Simulation summary

Crystal; Space group; Functional; Result
InPd2Pt8; C2/m; r2SCAN meta-GGA; "energy above hull 24 meV/atom; cohesive energy 5.26 eV/atom; states at Fermi level 1.22 per eV per atom; unenhanced Sommerfeld coefficient 31.8 mJ/(mol K²); density 18.34 g/cm³; formation energy with spin-orbit coupling -0.154 eV/atom"
Ba2Ca3Rh2; C2/m; r2SCAN meta-GGA; "energy above hull 66 meV/atom; cohesive energy 3.26 eV/atom; states at Fermi level 0.56 per eV per atom; unenhanced Sommerfeld coefficient 9.24 mJ/(mol K²); density 4.36 g/cm³"
Co4Fe7Ga; P-1; r2SCAN meta-GGA; "energy above hull 53 meV/atom; cohesive energy 4.67 eV/atom; states at Fermi level 0.42 per eV per atom; unenhanced Sommerfeld coefficient 11.9 mJ/(mol K²); density 8.27 g/cm³"
BaGe2IrSn; I4mm; r2SCAN meta-GGA; "energy above hull 25 meV/atom; cohesive energy 4.58 eV/atom; states at Fermi level 0.33 per eV per atom; unenhanced Sommerfeld coefficient 3.85 mJ/(mol K²); density 8.56 g/cm³; formation energy with spin-orbit coupling -0.541 eV/atom"
Au3Ba2InSb4; P-4m2; r2SCAN+rVV10; "energy above hull 64 meV/atom; cohesive energy 3.60 eV/atom; states at Fermi level 0.28 per eV per atom; unenhanced Sommerfeld coefficient 6.6 mJ/(mol K²); density 8.84 g/cm³; formation energy with spin-orbit coupling -0.630 eV/atom"
Sc8C3S4F; R-3m; r2SCAN meta-GGA; "energy above hull 45 meV/atom; cohesive energy 6.00 eV/atom; states at Fermi level 0.30 per eV per atom; unenhanced Sommerfeld coefficient 11.2 mJ/(mol K²); density 3.70 g/cm³"
Pd2Y2Zn3; C2/m; r2SCAN meta-GGA; "energy above hull 20 meV/atom; cohesive energy 3.66 eV/atom; states at Fermi level 0.47 per eV per atom; unenhanced Sommerfeld coefficient 7.70 mJ/(mol K²); density 7.43 g/cm³"
CaZn3Zr2; P4/mmm; r2SCAN meta-GGA; "energy above hull 36 meV/atom; cohesive energy 3.24 eV/atom; states at Fermi level 0.34 per eV per atom; unenhanced Sommerfeld coefficient 4.86 mJ/(mol K²); density 5.80 g/cm³"
MgNi2Pd8; P-1; r2SCAN meta-GGA; "energy above hull 39 meV/atom; cohesive energy 4.14 eV/atom; states at Fermi level 0.70 per eV per atom; unenhanced Sommerfeld coefficient 18.1 mJ/(mol K²); density 10.39 g/cm³"
CaLaSn2; Amm2; r2SCAN meta-GGA; "energy above hull 32 meV/atom; cohesive energy 3.96 eV/atom; states at Fermi level 0.65 per eV per atom; unenhanced Sommerfeld coefficient 6.16 mJ/(mol K²); density 5.53 g/cm³; formation energy with spin-orbit coupling -0.827 eV/atom"
Al4Co2NiPd; R-3m; r2SCAN meta-GGA; "energy above hull 35 meV/atom; cohesive energy 4.71 eV/atom; states at Fermi level 0.21 per eV per atom; unenhanced Sommerfeld coefficient 3.92 mJ/(mol K²); density 6.55 g/cm³"
MnTa4W3; P4/mmm; r2SCAN meta-GGA; "energy above hull 37 meV/atom; cohesive energy 7.45 eV/atom; states at Fermi level 0.51 per eV per atom; unenhanced Sommerfeld coefficient 9.68 mJ/(mol K²); density 17.04 g/cm³; formation energy with spin-orbit coupling -0.078 eV/atom"